Q: What does DFT (r2SCAN) give for LaRhPdSnSb [P4/nmm]?
A: The mean Bader charge (La) is 1.59 e, the mean Bader charge (Rh) is -0.67 e, the mean Bader charge (Pd) is -1.01 e, the mean Bader charge (Sn) is 0.17 e and the mean Bader charge (Sb) is -0.08 e.

Q: What does r²SCAN + SOC give for electron transport in GeO₄Zr [I4₁/a]?
A: The highest power factor over relaxation time (300 K) is 23 ×10¹⁰ W/(m K² s), the highest power factor over relaxation time (600 K) is 41 ×10¹⁰ W/(m K² s) and the highest power factor over relaxation time (900 K) is 47 ×10¹⁰ W/(m K² s).

Q: What does DFT (r2SCAN) give for F₁₂HI₂K [I4/mcm]?
A: The elastic constant (C11) is 25.8 GPa, the elastic constant (C12) is 14.7 GPa, the elastic constant (C13) is 16.8 GPa, the elastic constant (C33) is 36.3 GPa, the elastic constant (C44) is 8.0 GPa and the elastic constant (C66) is 7.2 GPa.

Q: What does DFT-PBEsol give for Ba₂F₂HgTe₂ [P4̄m2]?
A: The lowest optical phonon at the zone centre (negative if imaginary) is 39.70 cm⁻¹.